| compound | space group | case | theory | surface IP (DD-RSH-CAM) [eV] | surface DD-RSH-CAM electron affinity [eV] |
|---|---|---|---|---|---|
| Tl2Al2Sb2O7 | P-3m1 | (0001) surface | DD-RSH-CAM, with the vacuum from r2SCAN | 6.32 | 1.12 |